Task: estimate the PBEsol result for ordered Ga₀.₅Al₁.₅O₃ (#148).
Answer: volume of the conventional unit cell (hexagonal axes) 283.0 Å³ and number of atoms in the cell 30

Task: estimate the HSE12 result for Ir₃Sn₂Pb (#155).
Answer: cell volume V (hexagonal axes) 705.1 Å³ and number of formula units Z 6

Task: estimate the r2SCAN+rVV10 result for Rb3Al4SbBr12 (I23).
Answer: unit cell volume 1333 Å³ and number of formula units Z 2

Task: estimate the PET-OMat-S (machine-learned potential) result for NiMoP₂ (#194).
Answer: unit cell volume 108.3 Å³, number of atoms in the cell 8 and volume per atom 13.54 Å³